Simulation summary

Crystal  Space group  Method  Remark  Result
Al₃CsSi₂F₁₈  P3m1, #156  DFT (r2SCAN)  -  D_calc 3.06 g/cm^3; energy above the convex hull of competing phases 62 meV/atom; crystal binding energy relative to isolated atoms 5.10 eV atom⁻¹
amorphous Si56Ca44 oxynitride with 37% N  -  r²SCAN+rVV10  a learned potential made the glass  material density 2.914 g/cm^3; Young's modulus (Y) 96.944 GPa; average cation coordination number 4.964; average bond length 2.097 angstrom; energy of formation ΔEf -2.462 eV atom⁻¹
Ga₅Co₄Fe  P4/mmm, #123  DFT (r2SCAN)  -  D_calc 8.93 g/cm^3; energy above the convex hull of competing phases 76 meV/atom; crystal binding energy relative to isolated atoms 3.92 eV atom⁻¹; density of states at the Fermi level 0.25 per eV per atom
AgBi2Te4  P3m1  r²SCAN+rVV10  -  D_calc 7.80 g/cm^3; energy above the convex hull of competing phases 16 meV/atom; crystal binding energy relative to isolated atoms 2.80 eV atom⁻¹; density of states at the Fermi level 0.21 per eV per atom